PBE+U predicts that Sr2Mn7F18 (#2) has a unit cell volume (Z = 1) of 389.3 Å³.
r²SCAN gives GaAs (I4mm) a unit cell volume of 81.04 Å³ and a number of atoms in the cell of 4.